First-principles data

## GaAl5SbAs5 (P3m1)
LDA results
unit cell volume (12 atoms): 283.0 Å³
volume per atom: 23.58 Å³

## CuAl (Pm-3m)
EAM (force field) results
unit cell volume: 27.99 Å³
number of formula units Z: 1
volume per atom: 13.99 Å³

## GeSi5 (P3m1)
LDA results
unit cell volume: 120.8 Å³
number of formula units Z: 1

## TiVTa2O8 (Imm2)
HSE06 results
unit cell volume: 269.8 Å³
number of atoms in the cell: 24